formula, symmetry, case, functional, remark, result
Au1 Br2 I3 Rb6, "C2/m, no. 12", -, r²SCAN+rVV10, -, isochoric heat capacity C_V at T = 50 K 223 J/(mol K); isochoric heat capacity C_V at T = 100 K 276 J/(mol K); isochoric heat capacity C_V at T = 200 K 293 J/(mol K); isochoric heat capacity C_V at T = 298 K 296 J/(mol K); isochoric heat capacity C_V at T = 600 K 299 J/(mol K); isochoric heat capacity C_V at T = 1000 K 299 J/(mol K)
yttrium bismuth chromium oxide YBi3Cr4O12, "Pm, no. 6", -, "a learned potential, quasi-harmonic to first order, at constant pressure, on a structure that the potential relaxed and DFT didn't", -, MLIP-predicted specific heat at constant pressure at 300 K 400 J/(mol K)
vanadium molybdenum manganese boride VMo2Mn5B2, "P4/mbm, no. 127", -, r²SCAN, -, E above hull 158 meV per atom; cohesive energy of the solid 4.60 eV per atom; density of states at the Fermi level 0.70 per eV per atom; γ_bare 16.5 mJ/(mol K²); mass per unit volume 7.92 g/cm³
strontium silver tin antimonide Sr2Ag4SnSb3, "P-4m2, no. 115", -, r²SCAN+rVV10, -, E above hull 35 meV per atom; cohesive energy of the solid 3.33 eV per atom; density of states at the Fermi level 0.31 per eV per atom; γ_bare 7.2 mJ/(mol K²); mass per unit volume 7.10 g/cm³; spin-orbit-corrected formation energy per atom -0.491 eV per atom
Ti-Fe-Rh compound Ti4FeRh3, "P4/mmm, no. 123", -, r²SCAN, -, E above hull 19 meV per atom; cohesive energy of the solid 5.63 eV per atom; density of states at the Fermi level 0.76 per eV per atom; γ_bare 14.24 mJ/(mol K²); mass per unit volume 8.04 g/cm³
Ca1 O20 P7 Y1, "C2/c, no. 15", -, r²SCAN, -, vibrational entropy at 50 K 52 J/(mol K); vibrational entropy at 100 K 148 J/(mol K); vibrational entropy at 200 K 336 J/(mol K); vibrational entropy at 298 K 496 J/(mol K); vibrational entropy at 600 K 870 J/(mol K); vibrational entropy at 1000 K 1201 J/(mol K)
chalcopyrite-type zinc silicon phosphide (ZnSiP2), -, -, r²SCAN, -, isochoric heat capacity C_V at T = 50 K 14.8 J/(mol K); isochoric heat capacity C_V at T = 100 K 37.6 J/(mol K); isochoric heat capacity C_V at T = 200 K 69.2 J/(mol K); isochoric heat capacity C_V at T = 298 K 83.2 J/(mol K); isochoric heat capacity C_V at T = 600 K 95.2 J/(mol K); isochoric heat capacity C_V at T = 1000 K 98.0 J/(mol K)
Ca2Cu15Zn2, R-3m, -, r²SCAN, -, E above hull 17 meV per atom; cohesive energy of the solid 3.54 eV per atom; density of states at the Fermi level 0.36 per eV per atom; γ_bare 16.0 mJ/(mol K²); mass per unit volume 7.40 g/cm³
Ge1 K1 N1 O1, "Pca21, no. 29", -, r²SCAN, -, isochoric heat capacity C_V at T = 50 K 14.8 J/(mol K); isochoric heat capacity C_V at T = 100 K 38.4 J/(mol K); isochoric heat capacity C_V at T = 200 K 63.6 J/(mol K); isochoric heat capacity C_V at T = 298 K 76.4 J/(mol K); isochoric heat capacity C_V at T = 600 K 91.6 J/(mol K); isochoric heat capacity C_V at T = 1000 K 96.8 J/(mol K)
SrMg3Ge2, C2/m, -, r²SCAN, -, E above hull 51 meV per atom; cohesive energy of the solid 2.89 eV per atom; density of states at the Fermi level 0.29 per eV per atom; γ_bare 4.14 mJ/(mol K²); mass per unit volume 3.64 g/cm³
Cu3PS4, Pmn21, -, r²SCAN, -, isochoric heat capacity C_V at T = 50 K 46.4 J/(mol K); isochoric heat capacity C_V at T = 100 K 99.2 J/(mol K); isochoric heat capacity C_V at T = 200 K 155.2 J/(mol K); isochoric heat capacity C_V at T = 298 K 176.0 J/(mol K); isochoric heat capacity C_V at T = 600 K 192.8 J/(mol K); isochoric heat capacity C_V at T = 1000 K 196.8 J/(mol K)
W-Ru-Ir compound WRuIr2, "Cmcm, no. 63", -, PBEsol+DMFT, -, electronic specific heat coefficient 3.668 mJ/(mol K²)
amorphous Bi0.5Pb0.5O1.25, -, -, r²SCAN+rVV10, a learned potential made the glass; the cells have voids, vibrational entropy at 300 K 3.94 k_B per atom; energy of zero-point motion 44.1 meV per atom
amorphous Ta77Si23 oxide, -, -, r²SCAN+rVV10, a learned potential made the glass, vibrational entropy at 300 K 2.31 k_B per atom; energy of zero-point motion 78.3 meV per atom
full-Heusler ZrCo2Ga, "Fm-3m, no. 225", biaxially strained by +1% in the (001) plane, PBEsol+DMFT, -, electronic specific heat coefficient 22.104 mJ/(mol K²)
Ti-Al compound TiAl7, "Fm-3m, no. 225", biaxially strained by -1% in the (001) plane, PBEsol+DMFT, -, electronic specific heat coefficient 14.168 mJ/(mol K²)